Computed values

Formula  Symmetry  Method  Remark  Result
Sb₄SiSe₈  No. 216  r2SCAN+rVV10  -  total spin moment per formula unit 0.00 μB
Al₁₆Ir₇Hf₆  No. 225  r2SCAN  -  net magnetic moment 0.00 μB per formula unit
Mg7(HPO4)4(PO4)2  P-1  r2SCAN  -  total magnetic moment 0.00 μB/formula unit
Ti2Ag2CoCuAl2  P-4m2  HSE06  another spin order may be lower  net moment 1.31 μB/formula unit
Co₂K₂B₂O₇  No. 163  r2SCAN  -  magnetic moment per formula unit 0.00 μB
ScLuO₃  No. 185  r2SCAN  -  total spin moment 0.00 μB per formula unit
VRh₂RbSe₆  No. 12  r2SCAN+rVV10  the magnetic order is undecided  total magnetic moment 1.63 μB per formula unit
Ca2Mg(CO3)3  P31c  r2SCAN  -  magnetic moment 0.00 μB per formula unit
Sn₇Mn₂Sr₃  No. 65  r2SCAN  -  net magnetic moment 0.00 μB/formula unit
PbCuCe  No. 194  PBEsol+SOC  other calculations of this phase find no net moment  net magnetic moment 0.90 μB per formula unit
LiTeO₂Br  No. 11  r2SCAN+rVV10  -  M_tot per f.u. 0.00 Bohr magnetons
TiMo2N4  Pnnm  BEEF-vdW  -  total moment μ_tot 0.00 μB per formula unit
ReWSe₂Te₂  No. 156  PBE  another spin order may be lower  net moment per formula unit 0.81 μB
Cs4CrSeS3  Cm  HSE06  another spin order may be lower  net moment per formula unit 2.00 μB
Pb2RuTaO6  Pmm2  rev-vdW-DF2  another spin order may be lower  total magnetic moment per formula unit 0.93 μB
MoTi₃C₄  No. 123  r2SCAN  -  total magnetic moment 0.00 μB per formula unit